Calculated properties

When Cd4 S2 Se1 Te1 (space group Cm) is calculated with PET-OMat-S+D3(BJ) (machine-learned potential), the conventional cell volume is 452.5 Å³ and the number of formula units Z is 2.

When K2Mn3F12 (space group R-3m) is calculated with r2SCAN+U, the unit cell volume (hexagonal axes) is 751.2 Å³ and the number of formula units Z is 3.